Calculated properties

| Compound | Space group | Method | Constant-volume specific heat (Cv, 298 K) [kJ/(kg K)] |
|---|---|---|---|
| potassium lithium telluride (KLiTe) | P4/nmm, #129 | r2SCAN+rVV10 | 0.405 |
| Ba2CuGe2O7 | P-421m, #113 | r²SCAN | 0.396 |
| silver magnesium fluoride (AgMgF6) | P-1, #2 | r²SCAN | 0.679 |
| CsGdZnTe3 | Cmcm | r2SCAN+rVV10 | 0.198 |